First-principles data

crystal  symmetry  functional  remark  result
ordered In0.2Ga0.4Al0.4As  I-4m2  revPBE  -  volume of the unit cell 515.0 Å³; number of atoms in the cell 20
Zr5Ti  Amm2  r2SCAN  -  volume of the unit cell 269.8 Å³; number of atoms in the cell 12
Zr4Al3  P6/mmm  r2SCAN  -  volume of the unit cell 138.2 Å³; number of formula units Z 1; volume per atom 19.75 Å³
SnGe5  P3m1  r2SCAN  -  volume of the unit cell 149.1 Å³; number of atoms in the cell 6
PtZn2  I4/mmm  r2SCAN  -  volume of the unit cell (6 atoms) 86.47 Å³
LiAl2SbO6  R3  r2SCAN  -  volume of the unit cell (hexagonal axes) 282.3 Å³; number of atoms in the cell 30
CsLuSn2Se6  P1  HSEsol  -  volume of the unit cell 328.7 Å³; number of formula units Z 1
CePbGa2O6  R32  PBE  -  volume of the unit cell (hexagonal axes) 363.4 Å³; number of atoms in the cell 30; volume per atom 12.11 Å³
rhombohedral perovskite cesium triiodogermanate  -  revPBE  it relaxed far from the starting structure  volume of the unit cell (hexagonal axes, 15 atoms) 861.5 Å³
Sr2SBr2  C2/m  PET-MAD-S 1.6+D3(BJ) (machine-learned potential)  -  volume of the unit cell 322.7 Å³; number of atoms in the cell 10
SrFe4V2O12  R-3  r2SCAN+U  -  volume of the unit cell (hexagonal axes) 658.4 Å³; number of atoms in the cell 57; volume per atom 11.55 Å³
MgLa2N2  I4/mmm  PET-MAD-S 1.6 (machine-learned potential)  -  volume of the unit cell (Z = 2) 190.2 Å³
Y2CuAgSn  Pm  HISS  -  volume of the unit cell (Z = 1) 113.8 Å³
LiFeF6  P312  PBEsol+U  -  volume of the unit cell 90.01 Å³; number of atoms in the cell 8; volume per atom 11.25 Å³
Y7HfSi8O28  P1  r2SCAN  -  volume of the unit cell (Z = 1) 561.0 Å³; volume per atom 12.75 Å³
PdFe2CoNi8  P4/mmm  MACE-MPA-0 (machine-learned potential)  -  volume of the unit cell (Z = 1) 138.3 Å³
Ga2BiSb  I-42d  r2SCAN+rVV10  -  volume of the unit cell (Z = 4) 478.9 Å³
NaLi2CrO4  I-42m  PET-OMat-S (machine-learned potential)  -  volume of the unit cell 188.9 Å³; number of atoms in the cell 16
α-CoI2  P-3m1  rev-vdW-DF2  -  volume of the unit cell (Z = 1) 81.21 Å³
Fe2Ga3  P-3m1  HSEsol  -  volume of the unit cell 73.91 Å³; number of formula units Z 1; volume per atom 14.78 Å³
ScIn2N3  Cmc21  PET-OMat-S (machine-learned potential)  -  volume of the unit cell (24 atoms) 374.2 Å³
FrVOF3  P4bm  r2SCAN+rVV10  -  volume of the unit cell 197.3 Å³; number of atoms in the cell 12
V2Ni3Rh4  C2/m  r2SCAN  -  volume of the unit cell (18 atoms) 225.4 Å³
wurtzite gallium monoarsenide  P63mc  PBEsol  -  volume of the unit cell 90.66 Å³; number of atoms in the cell 4